{"formula": "monoclinic Pb6(Te2O6)(TeO3)2Br4", "sg": "C2/m", "xc": "r²SCAN+rVV10", "largest Brillouin figure n⁷p²/ρv [10⁻⁹ m² s/kg]": 752.5, "change of the mean refractive index with pressure [10⁻³ per GPa]": 24.12, "largest acousto-optic figure of merit for longitudinal sound [10⁻¹⁵ s³/kg]": 51.7}
{"formula": "β-silyl rubidium", "xc": "r²SCAN+rVV10", "largest Brillouin figure n⁷p²/ρv [10⁻⁹ m² s/kg]": 1985.8, "change of the mean refractive index with pressure [10⁻³ per GPa]": 68.10, "largest stress-optic coefficient [per TPa]": 29.9, "largest acousto-optic figure of merit for longitudinal sound [10⁻¹⁵ s³/kg]": 114.2}
{"formula": "RbInSi2S6", "sg": "P1", "xc": "r²SCAN+rVV10", "largest Brillouin figure n⁷p²/ρv [10⁻⁹ m² s/kg]": 850.8, "change of the mean refractive index with pressure [10⁻³ per GPa]": 31.93, "largest stress-optic coefficient [per TPa]": 44.1, "largest acousto-optic figure of merit for longitudinal sound [10⁻¹⁵ s³/kg]": 29.54}
{"formula": "hexagonal Ba2NI", "sg": "P63/mmc", "xc": "r²SCAN+rVV10", "largest Brillouin figure n⁷p²/ρv [10⁻⁹ m² s/kg]": 583.4, "change of the mean refractive index with pressure [10⁻³ per GPa]": 19.37, "largest stress-optic coefficient [per TPa]": 56.3, "largest acousto-optic figure of merit for longitudinal sound [10⁻¹⁵ s³/kg]": 31.34}
{"formula": "orthorhombic Ag5AsS4Cl2", "sg": "Amm2", "xc": "r²SCAN+rVV10", "largest Brillouin figure n⁷p²/ρv [10⁻⁹ m² s/kg]": 1285.1, "change of the mean refractive index with pressure [10⁻³ per GPa]": 19.17, "largest acousto-optic figure of merit for longitudinal sound [10⁻¹⁵ s³/kg]": 48.7}